DFT results

We ran r2SCAN meta-GGA on La2NiAu (space group P21/m) and found that its volume is 25.5 Å³ per atom. When the InAs(001)–PdSi interface is calculated with r²SCAN with HSE06 band edges (remark: this method failed a lab check: a barrier's change between two contacts on one III–V crystal; this method failed a lab check: a barrier's change between two nitrides or other such compounds on Si or Ge), the electron barrier is -0.386 eV and the hole barrier is 0.635 eV.